| formula | space group | system | functional | result |
|---|---|---|---|---|
| HfTiCu2Si4 | P4mm | - | r2SCAN | elastic constant (C11) 248 GPa; elastic constant (C12) 110 GPa; elastic constant (C13) 92.4 GPa; elastic constant (C33) 199 GPa; elastic constant (C44) 120 GPa; elastic constant (C66) 122 GPa |
| Li2PbPaCl8 | P-1 | - | r2SCAN+rVV10 | other spins edge below the valence band top 2.20 eV; other spins edge above the conduction band bottom 0.32 eV |
| blue gold (AuIn2) | - | In 3d core level, reference: indium, in space group 139 | r2SCAN | binding energy from the Fermi level 444.15 eV; binding energy shift 0.25 eV; initial state part of the shift 0.07 eV; screening part of the shift 0.17 eV |
| 3R-WSe2 | - | Se_W defect | r2SCAN+rVV10 with HSE06 band edges | transition level above valence band (+1/0) 0.03 eV; transition level below conduction band (+1/0) 1.51 eV; transition level above valence band (0/-1) 0.75 eV; transition level below conduction band (0/-1) 0.80 eV; transition level above valence band (-1/-2) 1.26 eV; transition level below conduction band (-1/-2) 0.29 eV |
| YAu2Si2 | I4/mmm | - | PBEsol+SOC | density of states within about 0.2 eV of the Fermi level 0.239 states/eV per atom |
| K4RuH6 | R-3c | - | r2SCAN | r2SCAN gap without the coupling 1.28 eV |
| Sc3Ni6Al2 | Im-3m | - | r2SCAN | electron phonon coupling lambda 0.23; three lowest branches share of lambda 6 %; superconducting temperature 0.00 K; superconducting temperature anisotropic 0.00 K; Sommerfeld coefficient with phonon enhancement 17 mJ/(K² mol of formula units); states of both spins at Fermi level 0.53 per eV per atom |
| TlCoMnSe3 | P21/m | - | r2SCAN | theoretical band gap 0.00 eV |
| Mg3BiSb | P21/m | - | r2SCAN+rVV10 | electron density of states mass 0.50 m_e; effective density of conduction states at 300 K 8.8e+18 per cm³; distance to the next conduction band 0.43 eV; hole mass 0.40 m_e; hole density of states mass 0.73 m_e; effective density of valence states at 300 K 1.5e+19 per cm³ |
| MnScInTe3 | Pnma | - | r2SCAN+rVV10 | energy above hull 39 meV/atom; cohesive energy 3.80 eV/atom; density 5.51 g/cm³; formation energy with spin-orbit coupling -0.818 eV/atom |
| CaYCuSeS2 | Cmcm | - | r2SCAN | field gradient Vzz (S) 3.87 ×10²¹ V/m²; field gradient's asymmetry (S) 0.14; quadrupole coupling size (S) 6.50 MHz; highest NQR line (S) 3.26 MHz |
| CrAl14 | P42/mnm | - | r2SCAN | largest spin moment within a sphere 2.57 μB; best other order less best altermagnet -38 meV per magnetic atom |